Formula, Space group, System, Theory, Sommerfeld constant [mJ/(mol K²)]
WRu4, "I4/m, No. 87", -, PBEsol+DMFT, 14.465
BaTi2ZrO6, "P4/mmm, No. 123", -, PBEsol+DMFT, 15.34
Ti2Co4GaAl, "P4/mmm, No. 123", P4/mmm atomic arrangement with 100% mixed pairs, PBEsol+DMFT, 36.720
NiPt, -, "(001) slab, ≈8 Å thick, Ni → Ru substitution at the outermost Ni sites", PBEsol+DMFT, 12.924